Computed values

Q: What does r2SCAN+rVV10 give for RbLi2BiI6 in R-3?
A: The occupied I 5p band center relative to the valence band maximum is -1.14 eV.

Q: What does r²SCAN give for orthorhombic YNi$_{2}$Si in Pnma?
A: The ρλ along the worst axis is 48.6 ×10⁻¹⁶ Ω m².

Task: estimate the PBEsol result for rhombohedral PdNiF$_{6}$ in R$\bar{3}$.
Answer: maximum atom-resolved spin moment 1.545 μB

Q: What does r²SCAN give for Ti2GeSi in P21/m (at 600 K)?
A: The percentage ratio of third-order to harmonic forces under classical thermal sampling is 19, the percentage of the inverse lifetime of heat-carrying phonons due to four-phonon collisions is 8 and the Wigner coherence term as a percentage of total κ$_{L}$ is 3.

Q: What does HSE06 give for the (110) surface of SnP2N4 in Cmm2 (ending in half a plane of Sn2N4 over 2 P, from the bulk band edges)?
A: The surface ionization potential is 6.13 eV.

Task: estimate the MACE-MPA-0 (machine-learned potential) result for trigonal Fe$_{9}$AlZn$_{2}$ in P$\bar{3}$m1.
Answer: enthalpy of formation -0.03 eV per atom

Q: What does r²SCAN give for tetragonal Sc$_{2}$FeIr$_{5}$B$_{2}$ in P4/mbm?
A: The largest atom-resolved magnetic moment is 3.40 μB, the J$_{s}$ is 0.40 T, the absolute value of the spin polarization at E$_{F}$ is 29 % and the energetic preference for ferromagnetism over the lowest-lying alternative ordering is 11 meV per magnetic atom.

Q: What does r²SCAN give for Ta3VFe2 in P4/mmm?
A: The bare plasma frequency ω$_{pl}$ is 3.13 eV, the √⟨v_F²⟩ is 3.11 ×10⁵ m/s, the ρλ is 17.3 ×10⁻¹⁶ Ω m², the minimum plasma energy ħω_p is 1.95 eV, the largest principal value of ω$_{p}$ is 3.57 eV and the ρλ product along the best axis is 13.0 ×10⁻¹⁶ Ω m².

Q: What does r²SCAN give for monoclinic SrGaTaO$_{5}$ in C2/c (absolute temperature 600 K)?
A: The phonon thermal conductivity in the a direction inside one 100 nm grain is 2.2 W/(m K), the single-grain lattice thermal conductivity κ$_{l}$ (b axis, 100 nm grain) is 1.6 W/(m K) and the phonon thermal conductivity in the c direction inside one 100 nm grain is 2.1 W/(m K).

Task: estimate the r²SCAN result for LaPt5Ge2 in Immm.
Answer: reflectivity at 450 nm 49 %, reflectivity at 550 nm 52 %, reflectivity at 633 nm 54 % and reflectivity at 650 nm 54 %

Q: What does r2SCAN+rVV10 give for the (001) surface plane of monoclinic NbS$_{2}$Br$_{2}$ in C2/m?
A: The surface ionization potential is 5.82 eV.

Task: estimate the PBEsol+D3 result for hexagonal InGaO$_{3}$ (remark: doubtful: it includes the strain energy of another functional's geometry).
Answer: enthalpy of formation -1.87 eV per atom

Q: What does r²SCAN give for monoclinic BiTiSe$_{2}$ in C2/c?
A: The volume is 24.9 Å3/atom.

Q: What does r2SCAN+rVV10 with HSE06 band edges give for the point defect O$_\text{P}$ in rhombohedral CdIn$_{4}$P$_{4}$Se in R3m (Wyck. 3a, frac. coords. 0 0 0.05)?
A: The number of unpaired spins in charge state +1 is 0.00 and the number of unpaired spins in charge state 0 is 1.

Q: What does r2SCAN+rVV10 give for monoclinic Rb$_{4}$SbBr in C2/c?
A: The nearest-neighbour Rb–Br distance is 3.43 Å and the nearest-neighbour Rb–Sb distance is 3.64 Å.

Q: What does r2SCAN+rVV10 give for rhombohedral Ac$_{2}$GeAt$_{2}$ in R$\bar{3}$m?
A: The VB1–VB2 splitting is 0.00 eV.

Task: estimate the r²SCAN result for trigonal MgZn$_{5}$Te$_{6}$ in P3m1.
Answer: enthalpy of formation -0.63 eV per atom

Task: estimate the r2SCAN+rVV10 with HSE06 band edges result for Cl on O's site in LiTlHPO3 in C2 (site 4c at 0.15 0.56 0.59).
Answer: ZPL position for hole capture by a center of charge -1 2.95 eV, relaxation energy E$_{rel}$ (hole capture, initial charge -1) 1.04 eV, peak photon energy emitted if hole capture by the -1 charge state is radiative 1.91 eV and emission FWHM at 300 K for hole capture in charge state -1 0.68 eV

Q: What does r²SCAN give for YAlWO6 in P-31c (at 300 K)?
A: The percentage ratio of third-order to harmonic forces under classical thermal sampling is 14, the percentage of the inverse lifetime of heat-carrying phonons due to four-phonon collisions is 3 and the Wigner coherence term as a percentage of total κ$_{L}$ is 6.

Q: What does r²SCAN give for SrSiO3 in P-1?
A: The elastic stiffness constant C$_{44}$ is 22.5 GPa, the elastic stiffness constant C$_{55}$ is 27.9 GPa, the elastic stiffness constant C$_{66}$ is 42.9 GPa, the elastic stiffness constant C$_{14}$ is -5.3 GPa, the elastic stiffness constant C$_{15}$ is 6.6 GPa and the elastic stiffness constant C$_{16}$ is -14.4 GPa.

Q: What does r²SCAN give for monoclinic Cu$_{2}$ZrTeSe$_{2}$ in C2/m?
A: The mean Cu Bader volume is 14.4 Å³, the mean Zr Bader volume is 14.1 Å³, the mean Te Bader volume is 33.8 Å³ and the mean Se Bader volume is 28.4 Å³.

Task: estimate the r²SCAN result for MgIn2 in C2/m.
Answer: enthalpy of formation -0.05 eV per atom

Task: estimate the r2SCAN+rVV10 result for monoclinic ordered Sr$_{0.5}$Ca$_{0.5}$SnS$_{2}$ in P2/m.
Answer: Sn 5s orbital occupancy per atom 1.9, occupied Sn 5s band center relative to the valence band maximum -5.51 eV, Sn 5p orbital occupancy per atom 1.6, S 3p orbital occupancy per atom 5.0 and occupied S 3p band center relative to the valence band maximum -2.88 eV

Q: What does r²SCAN give for rhombohedral Sc$_{4}$CuAg$_{2}$Al in R$\bar{3}$m?
A: The B$_{0}$ is 89 GPa.

Task: estimate the DD-RSH-CAM with spin-orbit coupling result for Mg2ZnSe2S in Cmc21.
Answer: calculated DD-RSH-CAM minimum direct gap minus fundamental gap 0.00 eV

Q: What does PBEsol give for Ag2HgSiS4 in Pmn21?
A: The calculated VBM–CBM gap is 0.56 eV.

Q: What does r²SCAN give for the 193Ir Mössbauer spectrum of Ti3Ir2Zn in P4/mmm?
A: The δ$_{IS}$ (Ir, rel. to Ir metal) is 1.62 mm/s.

Q: What does r2SCAN+rVV10 give for Ba2Ir2GeSi in P4mm?
A: The enthalpy of formation is -0.74 eV per atom.

Q: What does r2SCAN+rVV10 give for a ZrW$_{2}$(100) (Fd$\bar{3}$m)/La$_{3}$TaO$_{7}$(100) (Cmcm) junction (remark: this method failed a lab check: work of separation)?
A: The interface separation energy is 2.36 J/m2.

Q: What does r2SCAN+U give for CsTi3Si2O(PO4)6 in C2/c?
A: The electric field gradient V$_{zz}$ at Cs is -4.31 ×10²¹ V/m², the asymmetry parameter η of the Cs EFG tensor is 0.08, the magnitude of e²qQ/h at the Cs site is 0.357 MHz, the highest pure quadrupole resonance frequency of cesium is 0.076 MHz, the electric field gradient V$_{zz}$ at Si is 0.114 ×10²¹ V/m² and the asymmetry parameter η of the Si EFG tensor is 0.04.

Task: estimate the MACE-MPA-0 (machine-learned potential) result for BeCaSSe in P3m1.
Answer: C11 48.69 GPa, C12 30.54 GPa, C13 29.16 GPa, C33 122.1 GPa and C44 -4.60 GPa

Q: What does r²SCAN give for cubic Cr$_{3}$Be$_{3}$C in Fd$\bar{3}$m?
A: The shear modulus of elasticity is 156 GPa and the E-modulus is 354 GPa.